According to r²SCAN, Na3CuFeO4 (space group C2221) has a conventional cell volume (Z = 4) of 457.6 Å³.

According to PBEsol, MoRu4Ge3 (space group I4/mmm) has a conventional cell volume (16 atoms) of 221.2 Å³.

At the PET-OMAD-S (machine-learned potential) level, WFe3Si2 (space group P4/mmm) shows a conventional cell volume (6 atoms) of 66.38 Å³.

According to PBEsol, MgIn2Ru3Co6C3 (space group C2/m) has a conventional cell volume (30 atoms) of 347.7 Å³.

According to r²SCAN, MgNi2Ga2 (space group P4/mbm) has a conventional cell volume of 134.7 Å³ and a number of atoms in the cell of 10.

At the PBEsol level, cubic perovskite BaMoO3 (space group Pm-3m) shows a conventional cell volume of 64.76 Å³ and a number of atoms in the cell of 5.

At the r²SCAN level, MgYAl4 (space group P-3m1) shows a conventional cell volume (12 atoms) of 230.7 Å³ and a volume per atom of 19.22 Å³.

According to PBE, AuIn2 (space group Fm-3m) has a conventional cell volume (Z = 4) of 298.9 Å³ and a volume per atom of 24.91 Å³.

According to PBE, TmTb2Ni3Ga8 (space group Immm) has a conventional cell volume of 482.7 Å³, a number of formula units Z of 2 and a volume per atom of 17.24 Å³.

According to r2SCAN+D4, antifluorite rubidium sulfide (space group Fm-3m) has a conventional cell volume of 465.4 Å³ and a number of formula units Z of 4.

According to r2SCAN+rVV10, Cs5ScO4 (space group Pmmn) has a conventional cell volume (20 atoms) of 532.8 Å³.

At the PBEsol level, KTaO3 (space group Pm-3m) shows a conventional cell volume of 63.57 Å³ and a number of formula units Z of 1.

According to SCAN+rVV10, ScAgS2 (space group P3m1) has a conventional cell volume (4 atoms) of 82.29 Å³.

At the PW91 level, wurtzite indium phosphide shows a conventional cell volume (4 atoms) of 107.1 Å³.

According to PBE, SrTaSn2Si2 (space group Amm2) has a conventional cell volume (Z = 2) of 280.8 Å³ and a volume per atom of 23.40 Å³.

At the SCAN+rVV10 level, LiMgZrAu (space group F-43m) shows a conventional cell volume of 277.9 Å³ and a number of formula units Z of 4.

At the PET-OMAD-S (machine-learned potential) level, Na4Au2CTe (space group Amm2) shows a conventional cell volume of 375.9 Å³ and a number of atoms in the cell of 16.

According to r2SCAN+U, LaBiO3 (space group R-3m) has a conventional cell volume (hexagonal axes, 30 atoms) of 548.7 Å³.

At the PBEsol level, Pt2CuAl3 (space group P4/mmm) shows a conventional cell volume (6 atoms) of 83.40 Å³ and a volume per atom of 13.90 Å³.

According to PET-OMat-S (machine-learned potential), TaTiC (space group R3m) has a conventional cell volume (hexagonal axes, Z = 3) of 122.8 Å³.

According to vdW-DF-cx, InGaO2 (space group Cmmm) has a conventional cell volume of 289.3 Å³ and a number of formula units Z of 4.

At the LDA level, indium monotelluride (InTe) (space group Pnnm) shows a conventional cell volume of 235.8 Å³, a number of formula units Z of 4 and a volume per atom of 29.47 Å³.

According to r²SCAN, BiTeO4 (space group Cc) has a conventional cell volume of 673.4 Å³ and a number of formula units Z of 8.

According to LAK, Ta2AlC MAX phase has a conventional cell volume of 116.1 Å³, a number of formula units Z of 2 and a volume per atom of 14.51 Å³.